| compound | symmetry | functional | remark | magnetic moment per formula unit [μB] |
|---|---|---|---|---|
| MnTa2F12 | P-1 | HSE06 | - | 5.00 |
| rhombohedral Cu₉Cd₃SnSb₃S₁₃ | R3c, No. 161 | HSE06 | - | 0.00 |
| orthorhombic Sc₆Ni₅ | Immm, No. 71 | r2SCAN | - | 0.00 |
| Cu2P3O10 | P21/m | r2SCAN | - | 3.0 |
| trigonal Ti₄CuNiAl₆ | P3̄m1, No. 164 | optB88-vdW | another spin order may be lower | 2.45 |
| Fe3Ag3O4 | R-3m | r2SCAN | not the ground state | 11.0 |
| rhombohedral CuPN₂ | R3̄m, No. 166 | r2SCAN | - | 0.00 |
| monoclinic ScHf₂TiFe₄Sn₄ | Pm, No. 6 | r2SCAN | - | 0.16 |